Computed values

| Formula | Space group | System | Functional | Remark | Result | expt. |
|---|---|---|---|---|---|---|
| triclinic CuZn$_2$As$_2$O$_8$ | #2 | temp. 600 K | r²SCAN | - | frequency below which heat is carried in 100 nm grains (50%) 69 cm-1; frequency below which heat is carried in 100 nm grains (90%) 202 cm-1 | - |
| tetragonal ZnLi$_2$AsS$_4$ | #121 | - | PET-OMAD-S (machine-learned potential) | - | volume 20.1 Å³ per atom | - |
| half-Heusler SnNiTh | - | - | r²SCAN | - | rms displacement along one axis at 298 K (Th) 0.070 Å; rms displacement along one axis at 298 K (Ni) 0.095 Å; rms displacement along one axis at 298 K (Sn) 0.076 Å | - |
| tetragonal NiV$_5$Si$_2$ | #115 | - | r²SCAN-L | doubtful: it includes the strain energy of another functional's geometry | formation energy -0.40 eV per atom | - |
| Cd2MnS3 | P63mc | +3% biaxial strain in the (11-20) plane, other dimensions held | r²SCAN | not the ground state | largest spin moment on one atom 4.496 μB; energy relative to the unstrained cell 17.54 meV/atom; mean in-plane stress, positive in tension 3.641 GPa | - |
| cubic Be$_{15}$Cu$_8$Ta$_6$ | #225 | - | r²SCAN | - | volume 10.7 Å³ per atom | - |
| tetragonal SbVO$_4$ | #88 | - | MS-PBEl | - | hole mass (harmonic mean over directions) 0.824 m_e; median energy of the optical transitions 4.160 eV | - |
| tetragonal BeGeN$_2$ | #122 | electron trapped by its own lattice distortion | r²SCAN | no self-trapped carrier was found | trapping energy 0.00 eV | - |
| glassy La$_{40}$O$_{60}$ | - | gold at an interstitial site, ⟨…⟩ over sites | r²SCAN | the same calculation in HSE06 failed its lab check; a learned potential made the glass | transition level above valence band (+3/+2) 0.91 eV; transition level above valence band (+2/+1) 0.42 eV; transition level above valence band (+1/0) 2.63 eV; transition level above valence band (0/-1) 1.00 eV; transition level above valence band (+3/+1) 0.67 eV; transition level above valence band (+1/-1) 1.81 eV | - |
| rhombohedral CuCo | #166 | at p = 10 GPa | MEAM (force field) | - | volume 11.1 Å³ per atom | - |
| AuSn5Se4 | I4/mmm | (001) surface | r²SCAN+rVV10 | - | surface energy 0.33 J/m² | - |
| LiBa2AlGe2 | Ibam | - | r²SCAN | - | mean Bader basin volume (Li) 3.9 Å³; mean Bader basin volume (Ba) 31.1 Å³; mean Bader basin volume (Al) 11.9 Å³; mean Bader basin volume (Ge) 42.2 Å³ | - |
| orthorhombic Bi$_3$Sr$_2$ | #71 | - | r²SCAN+rVV10 | metallic, and in good metals electrons carry most of the heat | bulk over shear modulus 2.03; longitudinal sound speed 2.93 km/s; transverse sound speed 1.60 km/s; mean sound speed 1.78 km/s; Debye temperature 162 K; minimum lattice thermal conductivity 0.32 W/(m K) | - |
| Na2NpVO6 | C2/m | - | HSE | - | theoretical band gap 2.62 eV | - |
| monoclinic C$_2$H$_8$Cl$_6$CuNZr | #14 | - | r²SCAN+rVV10 | - | electron density of states mass 13 m_e; effective density of conduction states at 300 K 1.2e+21 per cm³; distance to the next conduction band 0.00 eV; hole mass 26 m_e; hole density of states mass 18 m_e; effective density of valence states at 300 K 1.9e+21 per cm³ | - |
| tetragonal Ag$_4$CsRbP$_2$ | #119 | - | HSE | - | theoretical band gap 1.57 eV | - |
| cubic Cu$_3$MoS$_4$ | #215 | - | HSE | - | largest spin moment on one atom 0.775 μB | - |
| hexagonal SnZnBa | #194 | - | PBEsol + SOC | - | resistivity rise at 300 K 0.34 % per K; resistivity at 77 K 15 μΩ cm; resistivity of 8nm wire along best of three axes at 300 K 110 μΩ cm; current weighted mean free path at 300 K 10 nm; Drude lifetime at 300 K 22 fs; electronic thermal conductivity by Wiedemann Franz at 300 K 10 W/(m K) | - |
| hcp Mg | #194 | - | r²SCAN | - | isotropic shear modulus 22.6 GPa; isotropic Young's modulus 57.2 GPa; isotropic Poisson's ratio 0.265; elastic constant C11 72.3 GPa; elastic constant C12 31.0 GPa; elastic constant C13 21.2 GPa | shear modulus = 17 GPa (298 K, annealed), Young's modulus = 44.8 GPa (cast), Poisson's ratio = 0.3 (acoustic wave velocities), C11 = 59.4 GPa (hcp, single crystal, 300 K), C12 = 26.2 GPa (hexagonal, single crystal, 293 K, ultrasonic), C13 = 21.7 GPa |
| tetragonal In$_2$Au$_2$Ag | #127 | - | r²SCAN | - | interband ε2 (3 eV) 4.6; interband ε2 (5 eV) 2.9 | - |
| rhombohedral Al$_3$CoO$_6$ | #146 | - | r²SCAN+U | - | mean Bader charge (Co) 1.52 e; mean Bader charge (Al) 2.59 e; mean Bader charge (O) -1.55 e | - |
| tetragonal Au$_3$Pd$_4$V | #139 | - | r²SCAN | - | formation energy -0.19 eV per atom | - |
| triclinic Au$_2$SrSiSSe$_3$ | #1 | - | MACE-MPA-0 (machine-learned potential) | - | bulk modulus 21 GPa | - |
| 15R-ZnS | #160 | hydrogen at an interstitial site | r²SCAN with HSE06 band edges | - | zero phonon line (hole capture at charge -1) 1.72 eV; relaxation energy (hole capture at charge -1) 0.72 eV; mean phonon energy (hole capture at charge -1) 20 meV; lower bound on the Huang Rhys factor (hole capture at charge -1) 36.3; classical barrier to nonradiative capture (hole capture at charge -1) 0.35 eV; emission peak if radiative (hole capture at charge -1) 1.00 eV | - |
| tetragonal VTi$_2$Mg | #123 | - | r²SCAN | - | unscreened plasma energy of free electrons 2.65 eV; least unscreened plasma energy over polarisations 2.04 eV; lowest plasmon 14.59 eV; sunlight absorbed by an opaque piece 44 %; daylight through a 10 nm film 23 %; width of hyperbolic range 0.00 eV | - |
| Sr$_2$Nb$_5$O$_9$(001) deposited on monoclinic Ga$_2$O$_3$(100) | - | - | r²SCAN+rVV10 | this method failed a lab check: work of separation | work of separation 1.57 J/m² | - |
| monoclinic Pd$_5$NiAs$_4$ | #12 | - | r²SCAN | - | formation energy -0.30 eV per atom | - |
| rutile GeO$_2$ | - | applied [001]–[110] shear of +4.5% | MS1 | - | energy relative to the unstrained cell 6.543 meV/atom; shear stress 5.500 GPa | - |
| hexagonal ordered BaTe$_{0.5}$S$_{0.5}$ | #194 | - | r²SCAN+rVV10 | - | mean phonon frequency (Ba) 84 cm-1; mean phonon frequency (Te) 85 cm-1; mean phonon frequency (S) 165 cm-1 | - |
| orthorhombic MgCdSSe | #31 | - | r²SCAN+D3(BJ) | - | mean electronic relative permittivity 4.780; long-wavelength refractive index (mean over directions) 2.186 | - |
| rhombohedral GaAgCu$_2$Sc$_4$ | #166 | - | r²SCAN | - | permittivity at 633 nm (ε1) 0.36; permittivity at 633 nm (ε2) 11 | - |
| orthorhombic TiYGe$_4$ | #38 | - | r²SCAN | - | interband ε2 (3 eV) 19; interband ε2 (5 eV) 13 | - |